DFT results

Calculations on SrRu2O6 in P6_3/mcm, no. 193 with r²SCAN yield a convex hull distance ΔE_hull of 0.0 meV per atom, a cohesive energy (E_coh) of 5.16 eV atom⁻¹ and a theoretical density of 5.16 g/cm3.

Experiment gives LiTl2YCl6 (phase not stated) a density of 4.58 g/cm³ (single crystal, 1% Ce-doped). Calculations on LiTl2YCl6 in P2_1/c, no. 14 with r²SCAN+rVV10 yield a convex hull distance ΔE_hull of 15 meV per atom, a cohesive energy (E_coh) of 3.87 eV atom⁻¹, a theoretical density of 4.56 g/cm3 and a formation energy per atom including spin-orbit coupling of -1.982 eV atom⁻¹.

Calculations on SrAgAs in P6_3/mmc, no. 194 with r²SCAN yield a convex hull distance ΔE_hull of 0.0 meV per atom, a cohesive energy (E_coh) of 3.43 eV atom⁻¹ and a theoretical density of 6.01 g/cm3.

Calculations on NaBa3Y3Si6O20 in Ama2, no. 40 with r²SCAN yield a convex hull distance ΔE_hull of 0.0 meV per atom, a cohesive energy (E_coh) of 6.51 eV atom⁻¹ and a theoretical density of 4.12 g/cm3.